Computed values

MnCoIrSi (space group F-43m) | r²SCAN | √⟨u²⟩ per Cartesian component for Mn at 298 K 0.060 Å | √⟨u²⟩ per Cartesian component for Co at 298 K 0.065 Å | √⟨u²⟩ per Cartesian component for Ir at 298 K 0.058 Å | √⟨u²⟩ per Cartesian component for Si at 298 K 0.067 Å
KNa2VF6 (space group P2_1/c) | r2SCAN+U shifted to the HSE06 gap | refractive index in the long-wavelength limit 1.41 | clamped-ion dielectric permittivity ε(∞) 1.98 | index of refraction at 589 nm 1.41 | long-wavelength refractive-index anisotropy 0.011 | birefringence at a wavelength of 589 nm 0.012 | V_d 79
TlLaS2 (space group R-3m) | HSE06 | calculated smallest direct band-gap energy E_g,dir 3.23 eV
Co5Pd (space group P-3m1), (10-10) surface, 8.8 Å film | r²SCAN | net magnetic moment μ 1.62 Bohr magnetons per atom
Rb3Pr2TbS6 (space group C2/m) | r2SCAN+rVV10 | b-axis hole effective mass 0.68 m_e | hole mass along the a-axis 0.68 m_e | out-of-plane hole effective mass (⊥ ab) 3.9 m_e
MgBeSe2 (space group I-42d), Sn on Se's site | r2SCAN, against HSE06's band edges | donor level below the CBM 2.27 eV | defect acceptor level above the valence band edge 2.39 eV | depth of the defect's deepest level from the nearer band edge 1.38 eV
AgCoPdO4 (space group Imma) | r2SCAN+U | energy above the ground-state hull 37 meV per atom | mass per unit volume 7.12 g/cm3
Zn2Pb3Te5 (space group I-4m2), at the lattice parameters of Zn2Hg3Te5 | MGGAC | calculated E_g^dir 0.310 eV